{"compound": "Si8CGe7", "space_group": "Pm, No. 6", "method": "HSEsol", "density of states within about 0.4 eV of the Fermi energy [states/eV per atom]": 0.038}
{"compound": "HgMgSi2P4", "space_group": "I-4, No. 82", "system": "positive charge carriers (holes)", "method": "r²SCAN + spin-orbit coupling", "thermopower S with 1e+18 carriers/cm³ at 900 K [μV K⁻¹]": 790, "thermopower S with 1e+19 carriers/cm³ at 900 K [μV K⁻¹]": 592, "thermopower S with 1e+20 carriers/cm³ at 900 K [μV K⁻¹]": 393, "thermopower S with 1e+21 carriers/cm³ at 900 K [μV K⁻¹]": 196}
{"compound": "Sc4InGeC2", "space_group": "P-6m2", "method": "r2SCAN", "CIE L*": 77, "redness (a*)": 1, "CIELAB yellow-blue coordinate b*": 11, "C* value in CIELAB color space": 11}
{"compound": "Nb2RaO6", "space_group": "Fd-3m, No. 227", "method": "r2SCAN", "net magnetic moment μ [Bohr magnetons per atom]": 0.0}